Computed values

Compound	Space group	System	Functional	Remark	Result
orthorhombic Ag3Sn(001)/trigonal Sm2O2S(01-11) interface	-	-	r²SCAN+rVV10	-	shortest interatomic distance across the interface 2.15 Å; potential step due to the interface dipole 0.98 eV
Zn2GeSiN4	P21	Zn vacancy, site 2a at 0.08 0 0.37	HSE06 hybrid DFT	further charges may be stable	(+/-) CTL above the VBM 0.95 eV; (+/-) CTL below the CBM 3.20 eV; (-/2-) CTL above the VBM 1.58 eV; (-/2-) CTL below the CBM 2.58 eV